DFT results

1. GeO (Pca21), Cl on O's site: DFT-HSE06 (remark: further charges may be stable) (+1/-1) level relative to the valence band maximum 1.73 eV, (+1/-1) level's depth below the conduction band minimum 0.98 eV
2. tetragonal BeCN2 (I-42d), iron substituting for beryllium (Fe_Be): r2SCAN with HSE06 band edges (+1/0) level relative to the valence band maximum 1.73 eV, donor ionization energy (+1/0) 4.08 eV, acceptor ionization energy (0/-1) 4.01 eV, (0/-1) level's depth below the conduction band minimum 1.80 eV, (-1/-2) level relative to the valence band maximum 4.83 eV, (-1/-2) level's depth below the conduction band minimum 0.98 eV
3. hexagonal Bi3(TeO6)(BO3) (P63), oxygen self-interstitial (O_i): r2SCAN with HSE06 band edges (+2/+1) level relative to the valence band maximum 0.73 eV, (+2/+1) level's depth below the conduction band minimum 3.30 eV, (+1/0) level relative to the valence band maximum 0.73 eV, donor ionization energy (+1/0) 3.30 eV, (0/-2) level relative to the valence band maximum 1.74 eV, (0/-2) level's depth below the conduction band minimum 2.29 eV
4. CaAl2Si2-type BaCd2As2, cadmium antisite on the arsenic site (Cd_As): r2SCAN+rVV10 with HSE06 band edges (remark: further charges may be stable) (+3/+2) level relative to the valence band maximum 0.01 eV, (+3/+2) level's depth below the conduction band minimum 0.97 eV, (+2/+1) level relative to the valence band maximum 0.26 eV, (+2/+1) level's depth below the conduction band minimum 0.73 eV, (+1/0) level relative to the valence band maximum 0.49 eV, donor ionization energy (+1/0) 0.49 eV
5. monoclinic BaMg3TiN4 (Cm), magnesium monovacancy (V_Mg), site 2a at 0.37 0 0.19: r2SCAN with HSE06 band edges (remark: further charges may be stable) (-1/-2) level relative to the valence band maximum 1.23 eV, (-1/-2) level's depth below the conduction band minimum 2.10 eV
6. orthorhombic LaV2O6(IO3) (Pbcm), lanthanum self-interstitial (La_i): r2SCAN with HSE06 band edges (remark: further charges may be stable) (+3/+2) level relative to the valence band maximum 2.45 eV, (+3/+2) level's depth below the conduction band minimum 1.51 eV
7. monoclinic CaTiSiO5 (C2/c), phosphorus substituting for silicon (P_Si): r2SCAN with HSE06 band edges (remark: further charges may be stable) (+1/0) level relative to the valence band maximum 3.90 eV, donor ionization energy (+1/0) 0.79 eV
8. cubic ordered Ga0.25Al0.75P (P-43m), silicon substituting for gallium (Si_Ga): DFT-HSE06 (+1/0) level relative to the valence band maximum 2.15 eV, donor ionization energy (+1/0) 0.16 eV
9. hexagonal SrHfSi3O9 (P-6c2), hydrogen interstitial (H_i): r2SCAN with HSE06 band edges (+1/-1) level relative to the valence band maximum 4.24 eV, (+1/-1) level's depth below the conduction band minimum 2.30 eV
10. rhombohedral BaTiO3 (R3m), nitrogen substituting for oxygen (N_O): r2SCAN with HSE06 band edges (+3/+2) level relative to the valence band maximum 1.48 eV, (+3/+2) level's depth below the conduction band minimum 2.48 eV, acceptor ionization energy (0/-1) 1.65 eV, (0/-1) level's depth below the conduction band minimum 2.31 eV
11. AgHg2GaS4 (I-42m), Hg on Ga's site: DFT-HSE06 (+1/-1) level relative to the valence band maximum 0.39 eV, (+1/-1) level's depth below the conduction band minimum 0.80 eV
12. beta-Si3N4, nitrogen self-interstitial (N_i): DFT-HSE06 (+2/+1) level relative to the valence band maximum 0.24 eV, (+2/+1) level's depth below the conduction band minimum 5.53 eV, (+1/0) level relative to the valence band maximum 1.17 eV, donor ionization energy (+1/0) 4.59 eV, acceptor ionization energy (0/-1) 2.19 eV, (0/-1) level's depth below the conduction band minimum 3.58 eV
13. orthorhombic Ba2InGaO5 (Imma), nitrogen substituting for oxygen (N_O), site 4c at 0.25 0.25 0.25: DFT-HSE06 acceptor ionization energy (0/-1) 1.31 eV, (0/-1) level's depth below the conduction band minimum 1.60 eV
14. monoclinic Ag4P2S7 (C2/c), fluorine substituting for sulfur (F_S), site 8f at 0.0 0.37 0.6: r2SCAN with HSE06 band edges (+1/-1) level relative to the valence band maximum 1.65 eV, (+1/-1) level's depth below the conduction band minimum 1.25 eV
15. orthorhombic NH4CsF2 (Pnma), cesium self-interstitial (Cs_i): r2SCAN with HSE06 band edges (+1/0) level relative to the valence band maximum 7.60 eV, donor ionization energy (+1/0) 0.12 eV
16. rhombohedral KTlO2 (R-3m), thallium self-interstitial (Tl_i): r2SCAN with HSE06 band edges (remark: further charges may be stable) (+3/+1) level relative to the valence band maximum 1.50 eV, (+3/+1) level's depth below the conduction band minimum 0.58 eV
17. SrCuSbOSe2 (P21/m), O vacancy: DD-RSH-CAM (remark: further charges may be stable) (+2/0) level relative to the valence band maximum 0.50 eV, (+2/0) level's depth below the conduction band minimum 1.61 eV
18. Mg5Se4S (Immm), interstitial Se: r2SCAN with HSE06 band edges (+2/+1) level relative to the valence band maximum 0.02 eV, (+2/+1) level's depth below the conduction band minimum 2.68 eV, (+1/0) level relative to the valence band maximum 0.34 eV, donor ionization energy (+1/0) 2.35 eV
19. β-Ga2O3 (C2/m), hydrogen–iron complex (H_i–Fe_Ga): DFT-HSE06 (+2/+1) level relative to the valence band maximum 0.31 eV, (+2/+1) level's depth below the conduction band minimum 3.87 eV, (+1/0) level relative to the valence band maximum 3.12 eV, donor ionization energy (+1/0) 1.07 eV
20. Ba2CaTeO6 (Fm-3m), K on Ba's site: DD-RSH-CAM (remark: further charges may be stable) acceptor ionization energy (0/-1) 1.51 eV, (0/-1) level's depth below the conduction band minimum 5.38 eV
21. monoclinic HfO2 (P21/c), lithium–scandium complex (Li_i–Sc_Hf): PBE0 (+1/0) level relative to the valence band maximum 0.70 eV
22. tetragonal Cu2AlBS4 (I-4), nitrogen substituting for sulfur (N_S): DFT-HSE06 acceptor ionization energy (0/-1) 0.51 eV, (0/-1) level's depth below the conduction band minimum 2.49 eV
23. monoclinic Tl3Cu3Ta2S8 (C2), sulfur self-interstitial (S_i): DFT-HSE06 (0/-2) level relative to the valence band maximum 2.30 eV, (0/-2) level's depth below the conduction band minimum 0.32 eV
24. Bi2O2(SeO4) (Ccce), interstitial H: r2SCAN with HSE06 band edges (+1/-1) level relative to the valence band maximum 2.32 eV, (+1/-1) level's depth below the conduction band minimum 1.21 eV